Crystal; Space group; Functional; Result
Ag2ZnAsS4; I-42m; r2SCAN; "conventional cell volume 355.0 Å³; number of atoms in the cell 16"
CaB2O4; Pbcn; r2SCAN+rVV10; conventional cell volume (Z = 4) 302.7 Å³
BaCu2P4; I4/mmm; SOGGA; "conventional cell volume (14 atoms) 255.5 Å³; volume per atom 18.25 Å³"
V3C; Cmcm; PBEsol; "conventional cell volume 169.6 Å³; number of atoms in the cell 16"
ScZn2SbS3O3; P1; r2SCAN+rVV10; conventional cell volume (Z = 1) 154.6 Å³
VFe2B4; Immm; r2SCAN; "conventional cell volume 111.6 Å³; number of formula units Z 2; volume per atom 7.970 Å³"
InGa6P7; R3m; r2SCAN; "conventional cell volume (hexagonal axes, Z = 3) 881.8 Å³; volume per atom 20.99 Å³"
CoAgSn2; Pmn2_1; PBEsol; "conventional cell volume 150.8 Å³; number of atoms in the cell 8"
K2NpHfO6; Fm-3m; r2SCAN; "conventional cell volume 573.6 Å³; number of formula units Z 4"
NaAgTaSbO6; R3; PBE; conventional cell volume (hexagonal axes, 30 atoms) 366.1 Å³
Rb2NaBeF6; Fm-3m; PET-MAD-S 1.6 (machine-learned potential); "conventional cell volume 538.9 Å³; number of formula units Z 4"
MoNi2ZnP3; P2_1/m; r2SCAN+rVV10; "conventional cell volume (28 atoms) 379.7 Å³; volume per atom 13.56 Å³"